Simulation summary

Pd<sub>2</sub>Te in Pnma, orthorhombic
functional: DFT (r2SCAN)
remark: with spin-orbit coupling
energy above the lowest-energy combination of other phases: 33 meV atom⁻¹

BiLi<sub>5</sub>S<sub>4</sub> in Immm, orthorhombic
functional: hybrid DFT (HSE06)
remark: with spin-orbit coupling
energy above the lowest-energy combination of other phases: 52 meV atom⁻¹

V<sub>2</sub>Fe<sub>3</sub>O<sub>8</sub> in Cmc2<sub>1</sub>, orthorhombic
functional: r2SCAN+U
energy above the lowest-energy combination of other phases: 41 meV atom⁻¹